crystal; space group; method; result
tetragonal SrAcGaO4; I4mm; r²SCAN; unit cell volume (14 atoms) 194.7 Å³
orthorhombic Mg2In3Sn3; Pmmm; r²SCAN; "conventional cell volume (8 atoms) 199.9 Å³; volume per atom 24.99 Å³"
orthorhombic Sr2Au2AsPO8; Amm2; GGA-PBEsol; "volume of the unit cell 407.5 Å³; number of atoms in the cell 28"
tetragonal InScCu2O2Te2; P4mm; HSEsol; "cell volume V (Z = 1) 137.1 Å³; volume per atom 17.14 Å³"
monoclinic Mg6ZnCdO8; Cm; GGA-PBEsol; "volume of the conventional unit cell 396.0 Å³; number of formula units Z 2"
cubic Hf3Te; Pm-3m; r²SCAN; "cell volume V 85.24 Å³; number of atoms in the cell 4"
cubic ordered LiIn0.5Ga0.5; F-43m; GGA-PBE; "cell volume (16 atoms) 286.9 Å³; volume per atom 17.93 Å³"
orthorhombic LaNiB2; Amm2; GGA-PBEsol; "volume of the conventional unit cell 120.0 Å³; number of formula units Z 2"
tetragonal ThSbTe; I4/mmm; r2SCAN+rVV10; "unit cell volume 357.0 Å³; number of formula units Z 4"
monoclinic Pt3Ge2Sb; P2_1; r²SCAN; "unit cell volume 220.7 Å³; number of atoms in the cell 12"
tetragonal SrMgTi2O6; I-42m; GGA-PBEsol; unit-cell volume (Z = 2) 218.9 Å³
tetragonal HfZrSi2O8; I-4m2; MACE-MPA-0+D3(BJ) (machine-learned potential); "unit cell volume 264.2 Å³; number of formula units Z 2; volume per atom 11.01 Å³"
hexagonal Ag2In; P6_3/mmc; GGA-PBEsol; "cell volume V 110.4 Å³; number of formula units Z 2"
rhombohedral SnSb2Se2Te2; R-3m; PET-OMat-S (machine-learned potential); volume of the conventional unit cell (hexagonal axes, Z = 3) 608.9 Å³
tetragonal CaCu2Au4; I4/mmm; r²SCAN; cell volume V (Z = 2) 246.7 Å³
cubic BaNbS3; Pm-3m; rMS-RPBEl; "unit-cell volume (5 atoms) 117.4 Å³; volume per atom 23.47 Å³"